Computed values

We ran derived from the RPA on the spins' coupling (on r2SCAN+U's orbitals) on wurtzite CoO (P63mc) and found that its lead of the best antiparallel order over parallel spins by the RPA is 54 meV per magnetic atom.